Simulation summary

lithium thallium uranium sulfide LiTlUS3 in Cmcm, No. 63 by HSE06 => calculated minimum direct band gap 2.29 eV
Rb3SbTe3Se in R3m, No. 160 by r²SCAN+rVV10 => calculated minimum direct band gap 0.92 eV